DFT results

crystal; symmetry; system; theory; remark; result
CrNNi2Pt; No. 123; -; r2SCAN+rVV10; -; "near-Fermi-level density of states (DOS, window half-width ≈ 0.4 eV) 0.817 states/eV per atom; electron spin polarization in an energy window around EF 6.99 %; largest local magnetic moment (spin contribution) 2.759 μ_B"
KAuBr6; P-1; Sr substituting for K, 1 in 4; vdW-DF; doubtful: it includes the strain energy of another functional's geometry; ΔE_sub -2.2 eV
K6Na2MnW6O24·12H2O; No. 166; -; r2SCAN+U; -; "electric field gradient (EFG) Vzz at potassium nuclei 1.26 ×10²¹ V/m²; K quadrupolar asymmetry parameter ηQ 0.92; magnitude of the K quadrupole coupling constant 1.84 MHz; highest zero-field quadrupole resonance frequency of the K nuclei 1.04 MHz; electric field gradient (EFG) Vzz at sodium nuclei 0.21 ×10²¹ V/m²; Na quadrupolar asymmetry parameter ηQ 0.00"
F6KRh; No. 148; -; r2SCAN shifted to the HSE06 gap; -; "calculated offset of the absorption onset above the band gap 0.03 eV; direct absorption onset at α = 10 μm⁻¹ 2.09 eV; ideal solar cell efficiency η (thickness L = 0.5 μm, direct absorption) 7.9 %"
ScSiSm; No. 139; -; r2SCAN meta-GGA; -; "site-projected moment m(Sm), neglecting 4f moments 0.24 μ_B; site-projected moment m(Sc), neglecting 4f moments 0.23 μ_B; site-projected moment m(Si), neglecting 4f moments -0.05 μ_B"
Sr4Bi2O; I4/mmm; -; r2SCAN0; -; "calculated lowest direct bandgap 2.47 eV; ρ 5.94 g/cm^3; E_hull (compound itself excluded from the hull) -68 meV atom⁻¹"
Ba2YBiO6; C2/m; -; r2SCAN meta-GGA; -; "E_hull 0.0 meV atom⁻¹; cohesive energy per atom 5.43 eV atom⁻¹; ρ 7.00 g/cm^3; formation energy with SOC -2.627 eV atom⁻¹"
glassy O-Ga (40 at.% Ga, balance O); -; substitutional Nb on the Ga site (Nb_{Ga}), arithmetic mean over sites; r2SCAN meta-GGA; "the same calculation in HSE06 failed its lab check; a learned potential made the glass; only 3 of 6 sites gave a value"; (+/-) defect level above the top of the valence band 3.16 eV
CuF8SrZn2; No. 65; -; r2SCAN meta-GGA; -; magnetic moment per atom 0.1 μB/atom
IrSrZn; No. 187; -; HSE06 hybrid DFT; -; softest optical mode frequency at q = 0 (negative if unstable) 99.96 cm-1
Ag3ClCrO4; No. 129; -; r2SCAN + SOC; The undoped crystal's own electrons and holes change the coefficient by 10 μV/K or more up to 10¹⁸ per cm³ at 900 K, and the second set's often at heavier doping and lower temperature too. Those values hang on the gap, and on giving electrons and holes the same relaxation time. r2SCAN usually makes a gap too narrow. HSE06 gives these bands a gap of 2.25 eV; thermoelectric power of the undoped crystal at 900 K with density-of-states scattering 216 uV/K
AuSnV6; No. 200; -; r2SCAN meta-GGA; -; "shear modulus 72.1 GPa; modulus of elasticity 183 GPa; ν 0.27; ρ 8.48 g/cm^3; modulus of hydrostatic compression 132 GPa; universal elastic anisotropy index 0.24"
CeCm(PO4)2; I-4m2; -; r2SCAN+U; -; formation enthalpy -3.3 eV atom⁻¹
Cl8Pu2V; No. 12; -; r2SCAN+U+rVV10 shifted to the HSE06 gap; -; "refractive index in the long-wavelength limit 1.92; high-frequency dielectric constant 3.68; index of refraction at 589 nm 2.03; birefringence in the long-wavelength limit 0.138; double refraction for 589 nm light 0.239; direct absorption onset at α = 1 μm⁻¹ 2.20 eV"
Ag2BiIO6; No. 146; -; r2SCAN+rVV10; -; magnetic moment per atom 0.0 μB/atom
BaFeO4Y; No. 62; -; r2SCAN+U; -; "electron density-of-states effective mass 6.0 m_0; effective density of states at the conduction band edge at 300 K 3.6e+20 cm⁻³; energy separation to the next conduction band of the same spin 0.00 eV; energy separation to the opposite-spin conduction band minimum 0.06 eV; hole mass 2.1 m_0; DOS effective mass m*_DOS (holes) 3.5 m_0"